PET-OMat-S+D3(BJ) (machine-learned potential) run on BiSbSeTe2 (R3m, No. 160) finished: conventional cell volume (hexagonal axes, 15 atoms) = 459.3 Å³, volume per atom = 30.62 Å³
PBE run on K4I3Br (Pm-3m, No. 221) finished: cell volume = 355.1 Å³, number of formula units Z = 1